[PET-OMat-S+D3(BJ) (machine-learned potential)] Cd3ZnSe2S2 (space group Pmm2, no. 25): unit cell volume = 202.4 Å³, number of formula units Z = 1
[PET-MAD-S 1.6 (machine-learned potential)] B1 magnesium selenide: unit cell volume (Z = 4) = 164.2 Å³, volume per atom = 20.53 Å³